DFT results

LiTiC2O6 (R32) / PBE / unit cell volume (hexagonal axes, 30 atoms) 305.2 Å³
BeAl (P-6m2) / r2SCAN / unit cell volume 25.23 Å³ / number of formula units Z 1
TiNbGe2Si2 (C2) / MACE-MPA-0 (machine-learned potential) / unit cell volume (12 atoms) 183.9 Å³
K2PtC2 (P-3m1) / PBEsol / unit cell volume 117.2 Å³ / number of formula units Z 1
Ta3Co5 (Cmmm) / EAM (force field) (remark: doubtful: it relaxed to a cell whose proportions differ from the given one's by over 8%) / unit cell volume (16 atoms) 208.8 Å³
PtAg2 (P2/m) / r2SCAN / unit cell volume (Z = 4) 197.6 Å³
VSe2 (vanadium diselenide) (P-3m1) / PBE+D3(BJ) / unit cell volume (Z = 1) 56.27 Å³
AlRh (Cmmm) / PET-OMAD-S (machine-learned potential) / unit cell volume (4 atoms) 52.38 Å³ / volume per atom 13.09 Å³
LaAlO3 (LAO) (P3m1) / MACE-MPA-0 (machine-learned potential) / unit cell volume (5 atoms) 69.20 Å³
InSbSe2 (R-3m) / PBEsol / unit cell volume (hexagonal axes, 12 atoms) 312.5 Å³
Ga2AlN3 (Cc) / MACE-MPA-0 (machine-learned potential) / unit cell volume 271.9 Å³ / number of formula units Z 4
BaZrSnO5 (Imm2) / r2SCAN / unit cell volume 2267 Å³ / number of formula units Z 20